Calculated properties

r2SCAN gives orthorhombic Lu2Ru5B4 [Fmmm, no. 69] a ΔEf of -0.52 eV/atom.
r2SCAN gives monoclinic K2CoCrS4 [C2, no. 5] a volume of 24.6 Å3/atom.
r2SCAN predicts that tetragonal Sr2Ca3Ge3 [I4cm, no. 108] has a spin polarization P of the electric current (P < 0 for minority spin) of 0.0 %, a minimum plasma frequency over all directions of 0.45 eV, an ωp (maximum over directions) of 0.48 eV, a ρ0λ of 521.6 10⁻¹⁶ Ω m², a best-axis ρλ product of 495.7 10⁻¹⁶ Ω m² and a ρ0λ along the worst transport axis of 535.5 10⁻¹⁶ Ω m².
optB86b-vdW predicts that cubic tetrachloromethane (CCl4) [P-43m, no. 215] has a volume of 27.8 Å3/atom.
PET-OMat-S (machine-learned potential) predicts that trigonal Ta2TiWC2N2 [P3m1, no. 156] (superlattice with 1/1 periodicity) has a B0 of 290 GPa.
r2SCAN predicts that orthorhombic CsNaLi3Cl5 [Amm2, no. 38] has a net magnetic moment μ of 0.00 Bohr magnetons per atom.
HSE06 predicts that monoclinic In2O2(CO3) [Cm, no. 8] has a volume of 12.4 Å3/atom.
PBE gives Na2SrTiSe4 [Fddd] a D_calc of 3.70 g/cc and a cohesive energy of 3.79 eV/atom.
r2SCAN predicts that Ni2In-type MnCoGe has a volume of 12.7 Å3/atom.
r2SCAN gives hexagonal Co2HfSi [P6_3/mmc, no. 194] a ΔEf of -0.50 eV/atom.
r2SCAN predicts that orthorhombic Cs2CoBr4 [Pnma, no. 62] has a net magnetic moment μ of 0.00 Bohr magnetons per atom.
r2SCAN gives orthorhombic UCoSi2 [Cmcm, no. 63] a D_calc of 9.14 g/cc, an energy relative to competing phases of -32 meV atom⁻¹, a cohesive energy of 5.46 eV/atom and a DOS(EF) of 0.60 per eV per atom.
r2SCAN predicts that tetragonal Ru2GaAl2 [I4/mmm, no. 139] (wavelength: 633, thickness: 10) has a difference in %R between polarizations (λ = 633 nm) of 22 points.
r2SCAN predicts that tetragonal HfZr2Ga2 [P4/mbm, no. 127] has a D_calc of 8.43 g/cc, an energy relative to competing phases of -4 meV atom⁻¹, a cohesive energy of 5.28 eV/atom and a DOS(EF) of 0.87 per eV per atom.
SevenNet-0 (machine-learned potential) gives cubic CuZr [Pm-3m, no. 221] (under uniaxial strain of +1% in the [110] direction) an E(ε) − E(0) of 0.209 meV atom⁻¹ and a uniaxial stress (tension positive) of 0.395 GPa.
r²SCAN+D4 predicts that orthorhombic GeSiF8 [Amm2, no. 38] has a D_calc of 2.81 g/cc.